orthorhombic K2CuNbSe4 (Fddd, orthorhombic) | r²SCAN+rVV10 | ∂Eg/∂p: -14.2 meV/GPa | calculated slope of Eg versus the natural logarithm of volume: 0.31 eV | calculated dE_g^dir/d ln V: 0.02 eV | bulk modulus: 21.4 GPa
orthorhombic Ti3ZnN (Cmcm, orthorhombic) | r²SCAN+rVV10 | shear modulus G: 109 GPa | elastic modulus: 268 GPa
cubic LiTCB (LiBC4N4) (P-43m, cubic) | r²SCAN's bands fitted to HSE06's (with spin-orbit coupling) | E_CBM − E_VBM of the bands used (HSE06+SOC): 8.02 eV
cubic Ti7NbN8 (Fm-3m, cubic) | DFT (r2SCAN) | plasma frequency: 7.0 eV | root mean square electron velocity on the Fermi surface: 0.67 ×10⁶ m/s | spin-summed density of states at the Fermi energy: 0.40 per eV per atom | electron-phonon coupling parameter λep: 0.99 | electron–phonon transport coupling constant λtr: 1.30 | λtr-weighted median phonon energy: 23 meV